Simulation summary

DFT (r2SCAN) gives HgMn₂S₃ in P3m1 a volume of the unit cell of 275.4 Å³ and a number of atoms in the cell of 12.
DFT-PBEsol gives TiIrSi₂ in Pmc2₁ a unit cell volume of 111.3 Å³, a number of atoms in the cell of 8 and a volume per atom of 13.92 Å³.
DFT (LDA) gives Sn₇Si in I4̄2m a cell volume of 396.8 Å³, a number of formula units Z of 2 and a volume per atom of 24.80 Å³.
DFT (r2SCAN) predicts that MnFeRh₂ in Fm3̄m has a volume of the conventional unit cell (Z = 4) of 220.2 Å³ and a volume per atom of 13.76 Å³.
MACE-MPA-0 (machine-learned potential) predicts that Ta₂Co₂Ir₃Rh in Fmmm has a unit cell volume of 453.2 Å³ and a number of atoms in the cell of 32.
r²SCAN+U gives V₃Si₂O₇ in C2/m a unit cell volume of 328.8 Å³, a number of formula units Z of 2 and a volume per atom of 13.70 Å³.
DFT (r2SCAN) gives GdNiGe₃ in Cmmm a unit cell volume (Z = 4) of 361.4 Å³ and a volume per atom of 18.07 Å³.
DFT (r2SCAN) predicts that Sr₃GeO in Pnma has a conventional cell volume (20 atoms) of 515.6 Å³ and a volume per atom of 25.78 Å³.
hybrid DFT (HSE06) gives Ti₂Ni₂GeSi in R3m a unit cell volume (hexagonal axes) of 516.9 Å³ and a number of atoms in the cell of 36.
DFT-PBEsol predicts that Ca₂NCl in P3̄m1 has a unit-cell volume (Z = 1) of 74.98 Å³.
DFT-PBEsol predicts that Ag₃PO₄ in R3c has a cell volume V (hexagonal axes) of 647.0 Å³, a number of atoms in the cell of 48 and a volume per atom of 13.48 Å³.
DFT-PBE gives Co₃NiSiGe in Pm a unit-cell volume (Z = 2) of 134.7 Å³.
r²SCAN+rVV10 predicts that YAuSnTe₃ in P2₁/m has a unit-cell volume of 358.9 Å³, a number of atoms in the cell of 12 and a volume per atom of 29.91 Å³.
DFT (r2SCAN) predicts that Mn₄VN₅ in I4̄ has a unit cell volume (Z = 2) of 225.0 Å³.
DFT (LDA) gives NbWO₄ in I4̄m2 a volume of the conventional unit cell of 131.0 Å³, a number of atoms in the cell of 12 and a volume per atom of 10.91 Å³.
DFT-PBEsol gives LaRh2PdB in P4/mmm a unit cell volume (Z = 1) of 76.85 Å³.
DFT-PBEsol gives Ga₄AlP₄As in Imm2 a volume of the unit cell of 412.8 Å³ and a number of formula units Z of 2.
AM05 predicts that trigonal Te in P3₁21 has a volume of the unit cell of 96.65 Å³ and a number of atoms in the cell of 3.
DFT (r2SCAN) gives C40 TaSi2 in P6222 a unit cell volume (Z = 3) of 129.7 Å³.
PBE+U predicts that YVO₄ in I4₁/amd has a unit cell volume (Z = 4) of 326.6 Å³.
DFT (r2SCAN) predicts that Ta₃Ru in Pm3̄n has a unit cell volume of 135.8 Å³ and a number of formula units Z of 2.
DFT (r2SCAN) gives YTh2N in P63/mmc a unit cell volume of 212.7 Å³, a number of formula units Z of 2 and a volume per atom of 26.59 Å³.
rigid-ion Morse (force field) predicts that ZrTi₃O₈ in C222 has a volume of the conventional unit cell of 291.5 Å³ and a number of formula units Z of 2.
hybrid DFT (HSE06) gives Nb₂Ta₃ in C2/m a unit cell volume of 180.2 Å³ and a number of formula units Z of 2.